Computed values

r2SCAN+rVV10 predicts that caesium manganese bromide (space group P6$_{3}$/mmc) has a cell volume of 315.7 Å³ and a number of formula units Z of 2.
CHGNet 0.3.0 (machine-learned potential) gives fcc gold a cell volume of 72.59 Å³ and a number of atoms in the cell of 4.
r²SCAN predicts that ScGaN$_{2}$ (scandium gallium nitride) (space group R$\bar{3}$m) has a cell volume (hexagonal axes) of 250.9 Å³ and a number of formula units Z of 6.
MEAM (force field) gives TiCo (space group Pm-3m) (remark: not the ground state) a cell volume (Z = 1) of 24.93 Å³.
r²SCAN predicts that SrSnHgO$_{2}$I$_{2}$ (space group Cm) has a cell volume of 362.7 Å³ and a number of atoms in the cell of 14.
r2SCAN+rVV10 predicts that LuTaN2 (space group P63/mmc) has a cell volume (Z = 2) of 91.68 Å³.
r2SCAN+D3(BJ)-ATM gives Zr$_{8}$N$_{3}$O$_{2}$ (space group C2/m) a cell volume of 382.6 Å³ and a number of atoms in the cell of 26.
LDA gives Ti$_{4}$CN$_{3}$ (space group Pm$\bar{3}$m) a cell volume (8 atoms) of 73.61 Å³.
r2SCAN+U gives NiMoO$_{3}$ (nickel molybdenum oxide) (space group P1) a cell volume (80 atoms) of 897.6 Å³ and a volume per atom of 11.22 Å³.
MACE-MPA-0 (machine-learned potential) predicts that Ge2SSe (space group R3m) has a cell volume (hexagonal axes) of 267.6 Å³ and a number of formula units Z of 3.
SOGGA predicts that intermetallic CoAg$_{4}$Cu$_{5}$ (space group P3m1) has a cell volume (Z = 1) of 134.1 Å³ and a volume per atom of 13.41 Å³.
r2SCAN+rVV10 gives Tl$_{2}$MgNiCl$_{6}$ (thallium magnesium nickel chloride) (space group P4/mmm) a cell volume of 460.0 Å³ and a number of atoms in the cell of 20.
r²SCAN gives Ca$_{3}$Ta$_{4}$O$_{12}$F$_{2}$ (space group R$\bar{3}$m) a cell volume (hexagonal axes) of 849.2 Å³, a number of atoms in the cell of 63 and a volume per atom of 13.48 Å³.
OFR2 gives intermetallic Sc$_{2}$Zn (space group I4/mmm) a cell volume (Z = 2) of 122.4 Å³ and a volume per atom of 20.39 Å³.
LDA predicts that HfTaC$_{2}$ (hafnium tantalum carbide) (space group P4/mmm) has a cell volume (4 atoms) of 45.20 Å³.
rVV10 predicts that C$_{3}$H$_{8}$ClNO$_{4}$ (space group P2$_{1}$/c) has a cell volume of 613.9 Å³ and a number of atoms in the cell of 68.